Compound	Symmetry	Method	Result
Ca1 Li1 Sb1	Pnma, No. 62	r2SCAN	unit-cell volume 294.8 Å³; number of formula units Z 4
Y2Sc4WN8	C2/m	r2SCAN	unit-cell volume 383.7 Å³; number of atoms in the cell 30
TaNb3N4	Imm2	PET-MAD-S 1.6 (machine-learned potential)	unit-cell volume 170.8 Å³; number of atoms in the cell 16; volume per atom 10.67 Å³
Ca1 O2 Ru2 S4	C2, No. 5	MACE-MPA-0 (machine-learned potential)	unit-cell volume 307.3 Å³; number of atoms in the cell 18
Al2 B1	P-3m1, No. 164	r2SCAN	unit-cell volume (6 atoms) 75.36 Å³
Br1 I1 O2 Y2	P4mm, No. 99	LDA	unit-cell volume (6 atoms) 124.0 Å³
TiZrPtSe6	P312	vdW-DF2	unit-cell volume 238.6 Å³; number of atoms in the cell 9
FeCoNi3	Cmcm	EAM (force field)	unit-cell volume 221.8 Å³; number of atoms in the cell 20
Sr2HfO4	I41/acd	r2SCAN	unit-cell volume (56 atoms) 848.4 Å³
Fe8 O32 P7 Ta1	P1, No. 1	r2SCAN+U	unit-cell volume 817.4 Å³; number of formula units Z 1
Be1 Se2 Zn1	Pmn2_1, No. 31	PBEsol+D3	unit-cell volume (8 atoms) 152.1 Å³
Ga2 Y1	P6/mmm, No. 191	r2SCAN	unit-cell volume (3 atoms) 62.46 Å³; volume per atom 20.82 Å³
γ-titanium monoaluminide	P4/mmm, No. 123	EAM (force field)	unit-cell volume (2 atoms) 33.46 Å³
Bi8 O8 S1 Te3	P4/mmm, No. 123	r2SCAN	unit-cell volume (Z = 1) 395.6 Å³; volume per atom 19.78 Å³
Cs3Be2Br8	R-3m	r2SCAN+rVV10	unit-cell volume (hexagonal axes, Z = 3) 1319 Å³; volume per atom 33.81 Å³
defect chalcopyrite mercury selenogallate	-	MACE-MPA-0 (machine-learned potential)	unit-cell volume 383.9 Å³; number of atoms in the cell 14